First-principles data

crystal & symmetry & case & functional & S (600 K, doping 1e+18 cm⁻³) [μV K⁻¹] & S (600 K, doping 1e+19 cm⁻³) [μV K⁻¹] & S (600 K, doping 1e+20 cm⁻³) [μV K⁻¹] & S (600 K, doping 1e+21 cm⁻³) [μV K⁻¹] \\
\hline
SrLaAlO4 & I4mm & holes & r2SCAN + SOC & 795 & 596 & 399 & 206 \\